First-principles data

At the r2SCAN meta-GGA level, Ga7N3As4 (space group R3) shows a conventional cell volume (hexagonal axes, 42 atoms) of 716.0 Å³.
At the r2SCAN meta-GGA level, CeIrSb (space group Pnma) shows a conventional cell volume of 268.9 Å³, a number of formula units Z of 4 and a volume per atom of 22.41 Å³.
According to SevenNet-0+D3(BJ) (machine-learned potential), KAlSnO4 (space group I-4) has a conventional cell volume of 251.1 Å³ and a number of atoms in the cell of 14.
At the DFT (PBEsol) level, calcium thallium scandium nitride (CaTlScN2) (space group R3m) shows a conventional cell volume (hexagonal axes, 15 atoms) of 233.1 Å³.
According to SevenNet-l3i5 (machine-learned potential), Cd2Si2Sb3As (space group C2) has a conventional cell volume (16 atoms) of 474.0 Å³.
According to r2SCAN meta-GGA, ordered YAgSe0.75S0.25Te (space group Pm) has a conventional cell volume (16 atoms) of 431.1 Å³.
According to r2SCAN meta-GGA, PbIn2HgI3Cl (space group Cm) has a conventional cell volume of 581.4 Å³, a number of atoms in the cell of 16 and a volume per atom of 36.34 Å³.
At the r2SCAN+rVV10 level, PuRb2Br4Cl2 (space group C2/m) shows a conventional cell volume of 592.9 Å³ and a number of atoms in the cell of 18.
According to AM05, Cr3Si-type RhNb3 has a conventional cell volume (Z = 2) of 134.2 Å³.
At the r2SCAN meta-GGA level, Ag2Sr2PAs (space group Amm2) shows a conventional cell volume of 289.5 Å³ and a number of formula units Z of 2.
At the r2SCAN+U level, hafnium vanadium oxide (HfV3O8) (space group Pc) shows a conventional cell volume (Z = 2) of 242.6 Å³.
According to r2SCAN meta-GGA, Ta9Ir8AuGa2Ge7 (space group P3m1) has a conventional cell volume of 485.7 Å³ and a number of formula units Z of 1.
At the r2SCAN meta-GGA level, potassium tantalum tungsten oxide (KTaW2O9) (space group Cm) shows a conventional cell volume (Z = 2) of 352.0 Å³.
At the PET-MAD (a learned potential that was trained on r2SCAN), at its own relaxed structure and not DFT's level, rock-salt CsH (space group Fm-3m) shows a conventional cell volume (Z = 4) of 258.8 Å³.
According to DFT-LDA, Sr2Ag (space group Pnnm) has a conventional cell volume (6 atoms) of 236.9 Å³.
According to rev-vdW-DF2, hafnium tungsten telluride (HfWTe4) (space group P2/m) has a conventional cell volume (Z = 1) of 162.2 Å³.